| formula | space group | case | method | remark | net spin moment [Bohr magnetons per atom] |
|---|---|---|---|---|---|
| TlNiO₃ | R3 | - | r2SCAN+U | - | 0.20 |
| Sc₃TiS₄ | Pm3̄m | - | r2SCAN | - | 0.00 |
| LiY₃Br₄ | P2₁/m | - | r2SCAN+D4 | - | 0.00 |
| Co₂Zn₃ | P4₁32 | - | r2SCAN | - | 0.63 |
| trirutile MgTa₂O₆ | - | - | r2SCAN | - | 0.00 |
| Ag3Rh | P-6m2 | on the lattice of Ru3Rh | PBEsol | doubtful | 0.05 |
| Co₃GeSi₂ | P2₁ | - | PBEsol | - | 0.00 |
| MnCoAl₂ | P4/mmm | - | r2SCAN | - | 0.64 |
| Ba₂LaSbO₆ | C2/m | - | r2SCAN | - | 0.00 |
| Cs₇Ni₂F₁₁ | I4/mmm | - | r2SCAN+U | - | 0.00 |
| YTiSi₃ | P6₃/mmc | - | r2SCAN | - | 0.00 |
| Li4Ba2PbO6 | P21/m | - | r2SCAN | - | 0.00 |
| ErAu3 | Pm-3m | - | PBE | 4f moments left out | 0.00 |
| In₂ZrBr₆ | P4/mnc | - | PBE | - | 0.00 |
| MgOs₂Si₂ | I4/mmm | - | r2SCAN | - | 0.00 |
| CaMg2Au4 | I4/mmm | - | r2SCAN | - | 0.00 |
| LiCaF3 | Pm-3m | - | r2SCAN | - | 0.00 |
| La₄InAl₃ | Amm2 | - | PBE | - | 0.00 |
| U₃P₃S | R3c | - | PBE | - | 0.95 |
| BaHgSe₂ | Pnnm | - | r2SCAN+rVV10 | - | 0.00 |
| Li₂CeN₂ | P3̄m1 | - | PBE | - | 0.00 |
| Ca2ZnBr6 | Cm | - | r2SCAN+rVV10 | - | 0.00 |
| La₂AcNpO₈ | Cmcm | - | r2SCAN | - | 0.00 |
| Ni₂CuAgSn₄ | P3̄m1 | - | r2SCAN | - | 0.00 |
| Ta₂O₅ | P1̄ | - | r2SCAN | - | 0.00 |
| RbKV₂H₆ | P6̄m2 | - | r2SCAN+rVV10 | - | 0.00 |
| ScTa3Os2Pt2 | P4/mmm | - | PBE | - | 0.00 |
| RbK₃S₂ | Pn3̄m | - | r2SCAN+rVV10 | - | 0.00 |
| LiGe | I4₁/a | - | HSE06 | - | 0.00 |
| Ba₃TiSi₂O₉ | C2/c | - | r2SCAN+rVV10 | - | 0.00 |
| SrFeScO₄ | R3m | - | r2SCAN+U | - | 0.00 |
| UNiGa₅ | P4/mmm | - | r2SCAN | - | 0.00 |